Task: estimate the r2SCAN result for AuCd$_2$ (space group Immm).
Answer: cell volume 119.1 Å³ and number of formula units Z 2

Task: estimate the PET-OMat-S (machine-learned potential) result for MnFe$_2$ (space group C2/m).
Answer: cell volume (Z = 2) 67.12 Å³

Task: estimate the MACE-MPA-0 (machine-learned potential) result for MgYTeSe (space group Cm).
Answer: cell volume 203.1 Å³ and number of atoms in the cell 8

Q: What does r²SCAN+rVV10 give for Rb$_4$Cu$_4$Br$_8$Cl$_3$ (space group P4/mmm)?
A: The cell volume (Z = 1) is 505.8 Å³ and the volume per atom is 26.62 Å³.

Task: estimate the r2SCAN result for LiPtBi$_2$ (space group P$\bar{3}$m1).
Answer: cell volume (Z = 1) 93.16 Å³

Q: What does PBE give for Zn2Mo3O8 (space group P63mc)?
A: The cell volume is 294.3 Å³ and the number of atoms in the cell is 26.

Q: What does PET-OMAD-S (machine-learned potential) give for Ti2GaC MAX phase (space group P63/mmc)?
A: The cell volume is 106.7 Å³ and the number of atoms in the cell is 8.

Task: estimate the LDA result for rock-salt TaC (space group Fm-3m).
Answer: cell volume (Z = 4) 86.00 Å³

Q: What does r2SCAN give for Dy3Ga5 (space group Pnma)?
A: The cell volume (32 atoms) is 666.2 Å³.

Q: What does r2SCAN give for ZrTiN2 (space group R-3m)?
A: The cell volume (hexagonal axes) is 129.5 Å³ and the number of atoms in the cell is 12.

Task: estimate the r2SCAN result for HfRu$_3$B (space group Pm$\bar{3}$m).
Answer: cell volume 68.45 Å³ and number of formula units Z 1

Q: What does PBEsol give for TiGeO$_4$ (space group Cmmm)?
A: The cell volume is 118.6 Å³ and the number of atoms in the cell is 12.

Q: What does r²SCAN+rVV10 give for C6H16F2N2O6SU (space group P-1)?
A: The cell volume is 612.7 Å³ and the number of formula units Z is 2.

Q: What does PBEsol give for Hf$_8$NiAg$_3$ (space group P4/mmm)?
A: The cell volume (Z = 1) is 230.2 Å³ and the volume per atom is 19.18 Å³.

Q: What does r2SCAN give for Rb2NaCoH6 (space group Fm-3m)?
A: The cell volume (Z = 4) is 535.2 Å³.

Q: What does PET-OMAD-S (machine-learned potential) give for Sc$_3$GaN$_4$ (space group Pm) (remark: doubtful)?
A: The cell volume is 101.0 Å³ and the number of formula units Z is 1.

Q: What does MACE-MPA-0 (machine-learned potential) give for Pt$_2$CuAl$_5$ (space group Pm) (remark: doubtful: it relaxed to a cell whose proportions differ from the given one's by over 8%)?
A: The cell volume (8 atoms) is 118.3 Å³.

Q: What does r²SCAN+rVV10 give for Tl$_2$SnTe$_3$ (space group Immm)?
A: The cell volume is 383.2 Å³ and the number of formula units Z is 2.

Q: What does LAK give for La$_2$RhAu (space group R3m)?
A: The cell volume (hexagonal axes) is 361.8 Å³ and the number of atoms in the cell is 12.

Task: estimate the r2SCAN result for K$_2$Mg$_3$AgSb$_3$ (space group P$\bar{6}$).
Answer: cell volume 1012 Å³, number of atoms in the cell 36 and volume per atom 28.12 Å³

Task: estimate the SevenNet-0 (machine-learned potential) result for Sn$_4$C$_2$PSe (space group Amm2).
Answer: cell volume 309.3 Å³, number of formula units Z 2 and volume per atom 19.33 Å³

Task: estimate the r2SCAN result for BiRh$_2$O$_6$ (space group Pnnm).
Answer: cell volume 207.7 Å³ and number of atoms in the cell 18

Q: What does r2SCAN give for In$_2$GaAlAs$_4$ (space group P$\bar{4}$m2)?
A: The cell volume is 204.0 Å³ and the number of atoms in the cell is 8.

Task: estimate the r2SCAN result for Ti3N (space group P6322).
Answer: cell volume (8 atoms) 110.2 Å³

Task: estimate the PBEsol result for ScZr$_3$Sb$_2$P$_2$ (space group Cm).
Answer: cell volume (Z = 2) 330.8 Å³

Task: estimate the SevenNet-0 (machine-learned potential) result for Cs$_2$NaTlF$_6$ (space group Fm$\bar{3}$m).
Answer: cell volume (40 atoms) 771.6 Å³

Q: What does PET-OMat-S (machine-learned potential) give for CdSiAs2 (space group Pmn21)?
A: The cell volume is 202.2 Å³, the number of atoms in the cell is 8 and the volume per atom is 25.28 Å³.

Task: estimate the SevenNet-0 (machine-learned potential) result for bismuth tantalate (BiTaO$_4$) (space group P$\bar{1}$).
Answer: cell volume (24 atoms) 335.3 Å³ and volume per atom 13.97 Å³

Q: What does PBEsol give for MgZn$_2$Hg$_3$Se$_4$Te$_2$ (space group Cm)?
A: The cell volume is 669.0 Å³ and the number of formula units Z is 2.

Task: estimate the vdW-DF result for SrMg$_2$Si$_2$ (space group I4/mmm).
Answer: cell volume (Z = 2) 235.3 Å³

Task: estimate the r2SCAN result for CoCuZnGa$_2$ (space group P3m1).
Answer: cell volume 69.15 Å³ and number of atoms in the cell 5

Q: What does r²SCAN+U give for Sr$_6$AlMo$_3$O$_{14}$ (space group C2)?
A: The cell volume (48 atoms) is 635.0 Å³.